First-principles data

Within r2SCAN meta-GGA, the Ti(Hf)–Y(Hf) pair in Hf1 O4 Zr1 (Pc, no. 7) (long-range-ordered alloy) (remark: the host may rearrange around Ti_Hf–Y_Hf(+1)) is found to have an Eb (isolated defects minus complex) for Ti(Hf)[+1] + Y(Hf)[0] ⇌ (Ti(Hf)–Y(Hf))[+1] of 0.21 eV.
Within PBE0, the Ti(Hf)–O(i) pair in Hf1 O2 (Pca2_1, no. 29) is found to have an Eb (isolated defects minus complex) for Ti(Hf)[0] + O(i)[0] ⇌ (Ti(Hf)–O(i))[0] of 0.36 eV, an Eb (isolated defects minus complex) for Ti(Hf)[0] + O(i)[-2] ⇌ (Ti(Hf)–O(i))[-2] of 0.22 eV, an Eb (isolated defects minus complex) for Ti(Hf)[-1] + O(i)[-2] ⇌ (Ti(Hf)–O(i))[-3] of -0.10 eV and an Eb (isolated defects minus complex) for Ti(Hf)[-2] + O(i)[-2] ⇌ (Ti(Hf)–O(i))[-4] of -0.37 eV.
Within HSE06 hybrid DFT, the Si(In)–V(Ga) pair in CuAu-type InGaAs2 (long-range-ordered alloy) (remark: Si_In–v_Ga(0) may not be converged; Si_In–v_Ga can rearrange into a lower defect; v_Ga can rearrange into a lower defect) is found to have an Eb (isolated defects minus complex) for Si(In)[+1] + V(Ga)[-1] ⇌ (Si(In)–V(Ga))[0] of 0.41 eV.
The C(Si)–V(Si) pair in β-Si3N4 was studied in r2SCAN meta-GGA (remark: the host may rearrange around C_Si–v_Si(-2); C_Si–v_Si can rearrange into a lower defect; v_Si can rearrange into a lower defect), where its Eb (isolated defects minus complex) for C(Si)[0] + V(Si)[-2] ⇌ (C(Si)–V(Si))[-2] equals 1.44 eV.
Within HSE06 hybrid DFT, the Hf(Y)–O(i) pair in cubic Y2O3 (Ia-3, no. 206) is found to have an Eb (isolated defects minus complex) for Fermi level at the host's own trapped hole's level of -0.61 eV, an Eb (isolated defects minus complex) for EF = Ev + Eg/2 of 0.55 eV, an Eb (isolated defects minus complex) for n-type limit, EF = Ec of -0.05 eV and an Eb (isolated defects minus complex) for neutral pair from neutral constituents of 3.01 eV.
The P(C)–S(C) pair in 4H-SiC (P6_3mc, no. 186) was studied in HSE06 hybrid DFT, where its Eb (isolated defects minus complex) for p-type limit, EF = Ev equals -0.92 eV, its Eb (isolated defects minus complex) for EF = Ev + Eg/2 equals -0.92 eV, its Eb (isolated defects minus complex) for n-type limit, EF = Ec equals -0.05 eV and its Eb (isolated defects minus complex) for neutral pair from neutral constituents equals -0.05 eV.
Within PBE0, the Ca(Al)–Ca(Al) pair in sapphire (Al2O3) is found to have an Eb (isolated defects minus complex) for Ca(Al)[0] + Ca(Al)[0] ⇌ (Ca(Al)–Ca(Al))[0] of 0.95 eV, an Eb (isolated defects minus complex) for Ca(Al)[-1] + Ca(Al)[0] ⇌ (Ca(Al)–Ca(Al))[-1] of 0.43 eV and an Eb (isolated defects minus complex) for Ca(Al)[-1] + Ca(Al)[-1] ⇌ (Ca(Al)–Ca(Al))[-2] of -0.41 eV.
The Cd(Ga)–O(N) pair in wurtzite GaN (P6_3mc, no. 186) was studied in HSE06 hybrid DFT, where its Eb (isolated defects minus complex) for Cd(Ga)[-1] + O(N)[+1] ⇌ (Cd(Ga)–O(N))[0] equals 0.96 eV.